First-principles data

Q: What does r²SCAN give for RbScSe₂O₆ [R3̄]?
A: The conventional cell volume (hexagonal axes, 30 atoms) is 493.2 Å³.

Q: What does PBE0 give for SnAl₂MgAs₄ [I4̄2m]?
A: The conventional cell volume is 401.2 Å³, the number of formula units Z is 2 and the volume per atom is 25.07 Å³.

Task: estimate the r2SCAN+U result for AgMnP₂O₈ [P2₁/c].
Answer: conventional cell volume 277.4 Å³, number of formula units Z 2 and volume per atom 11.56 Å³

Q: What does r²SCAN give for HfCa₆Se₈ [Fm3̄m]?
A: The conventional cell volume is 1631 Å³, the number of formula units Z is 4 and the volume per atom is 27.18 Å³.

Task: estimate the r²SCAN result for TiRuNi3Al3 [Amm2].
Answer: conventional cell volume (Z = 2) 201.0 Å³

Task: estimate the r²SCAN result for D03 W₃Ta.
Answer: conventional cell volume 260.9 Å³ and number of atoms in the cell 16

Q: What does GGA-PBE give for molybdenum disulfide [Pm]?
A: The conventional cell volume (Z = 6) is 351.4 Å³.

Task: estimate the r²SCAN result for ZrAl₂MgO₆ [P4/mmm].
Answer: conventional cell volume 94.87 Å³ and number of atoms in the cell 10